Within DFT-PBEsol, the (010) surface of Ti6WIr5 in Cmmm (19.3 Å film) is found to have a specific surface energy of 2.17 J/m².